Compound  Symmetry  Theory  Result
C15 YFe2  Fd-3m  HSE06+D3  unit-cell volume (Z = 8) 405.8 Å³
ZnCuNiPt  Pmm2  PBE  unit-cell volume 52.51 Å³; number of atoms in the cell 4; volume per atom 13.13 Å³
TeO2  C2  PBEsol  unit-cell volume 178.9 Å³; number of atoms in the cell 12; volume per atom 14.91 Å³
Sc6GeS5  C2/m  r2SCAN  unit-cell volume (Z = 2) 438.2 Å³; volume per atom 18.26 Å³